Computed values

r2SCAN+rVV10 run on CsAuBr2Cl (space group I4/mmm) finished: effective mass of electrons in the (001) plane = 0.11 m_0
r2SCAN+rVV10 run on Li2SeCl6 (space group R-3) finished: Bader partial charge averaged over Li sites = 0.91 e, Bader partial charge averaged over Se sites = 1.28 e, Bader partial charge averaged over Cl sites = -0.52 e